PtCoAl (C2/m) by r2SCAN (remark: another spin order may be lower) => net magnetic moment 1.42 μB/formula unit
Cd$_2$VO$_3$(PO$_4$) (#4) by r2SCAN => net magnetic moment 0.00 μB/formula unit
Sr4Mg8In3Ga3Al2N16 (Pm) by r2SCAN => net magnetic moment 0.00 μB/formula unit
Er$_2$Os$_2$Al (#71) by r2SCAN (remark: 4f moments left out) => net magnetic moment 0.00 μB/formula unit
Mn$_2$CoAu (#123) by PBEsol (remark: not the ground state) => net magnetic moment 8.88 μB/formula unit
Fe$_4$Ga$_2$O$_9$ (#165) by r2SCAN => net magnetic moment 0.00 μB/formula unit
chalcopyrite silver gallium sulfide by r2SCAN => net magnetic moment 0.00 μB/formula unit
Rb2K3US6 (C2/m, monoclinic) by r2SCAN+rVV10 => net magnetic moment 1.00 μB/formula unit
Ge2TeSeS2 (P1) by r2SCAN+rVV10 => net magnetic moment 0.00 μB/formula unit
K$_3$N$_2$F$_9$ (#155) by r2SCAN+rVV10 => net magnetic moment 0.00 μB/formula unit
Se$_4$SCl$_2$ (#1) by r2SCAN+rVV10 => net magnetic moment 0.00 μB/formula unit
La2NiCl4 (P21/m) by r2SCAN+rVV10 => net magnetic moment 0.00 μB/formula unit